Simulation summary

* Ga2MgSe2S2 (space group No. 166): r²SCAN+rVV10 formation energy -1.04 eV/atom
* indium aluminum gallium silicon oxide glass (In0.53Al0.3Ga0.11Si0.06O1.53): r²SCAN+rVV10 (remark: a learned potential made the glass; this method failed its lab check; its conductivities tend to be low) Allen–Feldman thermal conductivity κ_AF at room temperature 0.784 W/m-K, thermal diffusivity at room temperature 0.319 mm²/s
* CaHfBi (space group P4/nmm): r²SCAN+rVV10 (remark: metallic, and in good metals electrons carry most of the heat) K/μ 1.68, longitudinal sound velocity 3.59 km s⁻¹, transverse speed of sound 2.07 km s⁻¹, Debye velocity 2.29 km s⁻¹, Debye temperature (Θ_D) 228 K, minimum lattice thermal conductivity 0.48 W/m-K
* Sr6Cr2Ge3WO18 (space group No. 164): DFT-r2SCAN magnetization M 0.00 Bohr magnetons per atom
* YKGe2Br8 (space group No. 2): r²SCAN+rVV10 shifted to the HSE06 gap principal refractive index at 589 nm (41° from a) 2.01, n (λ = 589 nm, E at 25° to c) 2.11, index of refraction at 44° to the b-axis for a wavelength of 589 nm 2.17
* P63/mmc Ta2GaC(0001)/P-4m2 HgCdTe2(100) [zincblende (110)]: r²SCAN+rVV10 minimum interfacial distance 2.72 Å, interface dipole barrier 0.85 eV
* RbCe(CO3)2 (space group C2/c): DFT-HSE06 computed E_g 4.41 eV
* Ca3SiO (space group No. 74), missing silicon atom: r²SCAN with HSE06 band edges (remark: further charges may be stable) (2+/1+) level relative to the valence band maximum 0.58 eV, (2+/1+) level's depth below the conduction band minimum 0.01 eV, (1+/0) level relative to the valence band maximum 0.59 eV, (1+/0) level's depth below the conduction band minimum 0.00 eV